DFT results

1. AgTeCl (C2/m, #12): r2SCAN+rVV10 unscreened free-electron (Drude) plasma energy 2.41 eV, minimum principal-axis bare plasma energy ħω_p,min 1.01 eV, lowest plasmon excitation energy 5.04 eV, solar absorptance at zero transmittance 70 %, luminous transmittance of a 10 nm thick film 65 %, width of the hyperbolic region 0.76 eV
2. La2Ru3Ge5 (Ibam), neutral La vacancy, La-rich: r2SCAN E_f (unrelaxed) 5.04 eV, net moment change 0.0 Bohr magnetons
3. nickel trialuminide (NiAl3) (Pnma, #62), Hg atom occupying an Al lattice site (HgAl) (3-fold site), 1/24 substitution: PET-MAD-S 1.6 (machine-learned potential) substitution energy E_sub 1.1 eV
4. MnRbIBr2 (P2_1/m, #11): HSE06 theoretical minimum direct band gap 4.60 eV, theoretical E_gap with SO coupling 4.44 eV
5. Al2CuNi5 (I4/mmm, #139): r2SCAN reflectivity for light of wavelength 450 nm 57 %, reflectivity for light of wavelength 550 nm 65 %, reflectivity for light of wavelength 633 nm 66 %, reflectivity for light of wavelength 650 nm 66 %
6. La2Ta3O8S2 (Pnnm), Cl on O's site, site 8h at 0.06 0.4 0.26: r2SCAN with HSE06 band edges (remark: further charges may be stable) (1+/0) level relative to the valence band maximum 1.05 eV, (1+/0) level's depth below the conduction band minimum 0.75 eV
7. Au5Mn (P-62m, #189): r2SCAN cell volume per atom 17 Å^3/atom
8. FeMn2As (F-43m, #216): r2SCAN crystallographic density Dx 7.75 g/cm^3
9. Ga3Ir4ScLa2 (P-4m2, #115): r2SCAN bulk modulus B 132 GPa
10. CdRb2GeTe4 (I-42m, #121): r2SCAN+rVV10 shear elastic modulus 12 GPa, tensile modulus 29 GPa
11. Li2MnVP2O8F2 (P-1, #2): r2SCAN+U shifted to the HSE06 gap theoretical energy difference ΔE (absorption onset minus band gap) 0.06 eV, optical absorption edge at 10 μm⁻¹ (direct transitions only) 2.55 eV, direct optical absorption coefficient α at λ = 589 nm 0.00 per μm, η_max of an ideal 0.5 μm thick solar cell (direct transitions only) 7.9 %
12. NpCa4N4 (C2/m, #12): r2SCAN shifted to the HSE06 gap principal refractive index at 589 nm approximately along b* 1.67, n (λ = 589 nm, E at 43° to a) 2.15, n at 589 nm along the indicatrix axis 13° from the crystallographic c axis 2.70